Simulation summary

Calculations on the WSrBa₂O₆(111̄) surface (space group #12) (top layer O, then SrWO₂, from the bulk band edges) with hybrid DFT (HSE06) yield an E_vac − E_VBM of 6.20 eV.

Calculations on a two-dimensional (2D) nanosheet of HgCdAsBr (space group #51) (2 layers) with HISS+SOC yield an E_vac − E_VBM of 6.27 eV.

With r²SCAN+D4, we obtain for the TiZrSe₄(001) surface (space group #10) an E_vac − E_VBM of 5.63 eV.

With r²SCAN+rVV10, we obtain for the ZnCd₄Se₅(112̄0) surface (space group #160) an E_vac − E_VBM of 5.96 eV.

With optB88-vdW, we obtain for the NbTl₂CsTe₄(100) surface (space group #121) (8.2 Å film) an E_vac − E_VBM of 5.37 eV.

Calculations on the SnPb₃S₂Se₂(110) surface (space group #123) (14.9 Å film) with rSCAN yield an E_vac − E_VBM of 4.15 eV.

With r²SCAN+rVV10, we obtain for the Mg₃Se₂S(010) surface (space group #9) (top layer Mg₂Se₂, then Mg₂SeS, from the bulk band edges) an E_vac − E_VBM of 6.62 eV.

Calculations on the Sr₃B₂S₆(001) surface (space group #15) (top layer S, then Sr, from the bulk band edges) with hybrid DFT (HSE06) yield an E_vac − E_VBM of 5.34 eV.

Calculations on a two-dimensional (2D) nanosheet of TiHf₂Se₆ with r²SCAN+D3(BJ) yield an E_vac − E_VBM of 5.70 eV.

Calculations on the stannite ZnCu₂SiTe₄(001) surface (space group #121) with r²SCAN+rVV10 yield an E_vac − E_VBM of 4.68 eV.

Calculations on the CrRb₂F₅(100) surface (space group #62) (top layer Rb (out of RbCr), then 2 F, F, Cr (out of RbCr), Rb₂F₄ and RbCr, from the bulk band edges) with hybrid DFT (HSE06) yield an E_vac − E_VBM of 6.96 eV.

With DFT (r2SCAN), we obtain for the WMg₃O₆(213̄4) surface (space group #148) (top layer MgO, then MgO₂ and MgW₂O₅, from the bulk band edges) an E_vac − E_VBM of 7.05 eV.